Computed values

PET-OMAD-S (machine-learned potential) run on InAlN2 [P3m1] finished: unit cell volume = 51.68 Å³, number of formula units Z = 1
PBEsol+D3(BJ) run on CdHgTe2 [P-4m2] finished: unit cell volume = 131.8 Å³, number of atoms in the cell = 4